| formula | space group | experiment | functional | result |
|---|---|---|---|---|
| SrY2Ga6 intermetallic | P6/mmm | - | r2SCAN | ΔE_hull 33 meV atom⁻¹; cohesive energy 3.69 eV atom⁻¹; density of states at the Fermi level 0.39 per eV per atom; bare Sommerfeld coefficient 8.19 mJ/(mol K²); mass per unit volume 5.68 g/cm^3 |
| La3Pd8Zn intermetallic | R3m | - | r2SCAN | ΔE_hull 87 meV atom⁻¹; cohesive energy 4.59 eV atom⁻¹; density of states at the Fermi level 0.38 per eV per atom; bare Sommerfeld coefficient 10.7 mJ/(mol K²); mass per unit volume 9.53 g/cm^3 |
| Y2Rh3PdGa4 intermetallic | P-4m2 | - | r2SCAN | ΔE_hull 23 meV atom⁻¹; cohesive energy 4.86 eV atom⁻¹; density of states at the Fermi level 0.49 per eV per atom; bare Sommerfeld coefficient 11.7 mJ/(mol K²); mass per unit volume 8.13 g/cm^3 |
| BaAuGe3 | I4mm | - | r2SCAN | ΔE_hull 11 meV atom⁻¹; cohesive energy 3.89 eV atom⁻¹; density of states at the Fermi level 0.23 per eV per atom; bare Sommerfeld coefficient 2.70 mJ/(mol K²); mass per unit volume 8.06 g/cm^3; formation enthalpy with spin-orbit coupling -0.488 eV atom⁻¹ |
| zirconium (Zr) | Ibam | Zr (P63/mmc): cohesive energy 609 kJ/mol (atomisation enthalpy), Sommerfeld coefficient 2.8 mJ/(mol K²) (normal state, high-purity sample, low-temperature calorimetry); Zr (hcp, P63/mmc): density 6506 kg/m³ | r2SCAN | ΔE_hull 20 meV atom⁻¹; cohesive energy 5.67 eV atom⁻¹; density of states at the Fermi level 1.05 per eV per atom; bare Sommerfeld coefficient 2.47 mJ/(mol K²); mass per unit volume 6.46 g/cm^3 |
| Pd2O2F3 | C2/c | - | r2SCAN | ΔE_hull 0.0 meV atom⁻¹; cohesive energy 3.41 eV atom⁻¹; density of states at the Fermi level 0.19 per eV per atom; bare Sommerfeld coefficient 3.08 mJ/(mol K²); mass per unit volume 6.30 g/cm^3 |
| CaRhGa4 intermetallic | Cmcm | - | r2SCAN | ΔE_hull 73 meV atom⁻¹; cohesive energy 3.69 eV atom⁻¹; density of states at the Fermi level 0.37 per eV per atom; bare Sommerfeld coefficient 5.22 mJ/(mol K²); mass per unit volume 6.46 g/cm^3 |
| lithium calcium cobalt nitride Li3CaCoN3 | R-3 | - | r2SCAN | ΔE_hull 34 meV atom⁻¹; cohesive energy 3.75 eV atom⁻¹; density of states at the Fermi level 0.33 per eV per atom; bare Sommerfeld coefficient 6.24 mJ/(mol K²); mass per unit volume 3.09 g/cm^3 |